Computed values

[TPSSh] Cs2K2ZnBi2 in R-3m: unit cell volume (hexagonal axes) = 1057 Å³, number of atoms in the cell = 21
[DFT (r2SCAN)] TiNb7Ga24 in P4/mmm: cell volume = 500.2 Å³, number of atoms in the cell = 32